Simulation summary

Ta<sub>3</sub>Al<sub>2</sub>Si<sub>4</sub> [C2, no. 5] | r2SCAN | unit cell volume: 270.7 Å³ | number of atoms in the cell: 18
ZnCu2 [Fd-3m] | HSE06 | unit cell volume (Z = 8): 323.7 Å³